Computed values

r2SCAN+rVV10 run on Y6NiTe5 [C2/m] finished: intraband plasma frequency = 1.29 eV, rms Fermi velocity ⟨v_F²⟩^(1/2) = 2.57 ×10⁵ m/s, bulk resistivity × electron mean free path = 85.1 ×10⁻¹⁶ Ω m², minimum plasma energy ħω_p = 1.25 eV, max. plasma freq. = 1.32 eV, ρ_0λ along the best axis = 76.9 ×10⁻¹⁶ Ω m²
r²SCAN run on Sr2CaWO6 [P2_1/c], (001) facet, outermost layer O, subsurface 2 Sr, from the bulk band edges finished: surface ionization potential = 4.8 eV
r²SCAN run on Sc2Rh12Si7 [P-3] finished: bare conduction-electron plasma energy E_p = 2.42 eV, minimum principal-axis bare plasma energy ħω_p,min = 2.18 eV, lowest plasmon energy ħω_pl = 20.60 eV, LSPR quality factor −ε′/ε″ (λ = 633 nm) = 0.08, solar absorptance of an opaque sample = 40 %, visible transmittance T_vis at a film thickness of 10 nm = 21 %
r²SCAN run on thallium lead iodide [R-3] finished: C13 = 13.39 GPa, C33 = 17.19 GPa, C44 = 5.02 GPa, polycrystalline Poisson's ratio ν (Hill average) = 0.410, longitudinal sound velocity v_l (polycrystalline) = 1.845 km s⁻¹, aggregate shear-wave velocity V_S = 0.721 km s⁻¹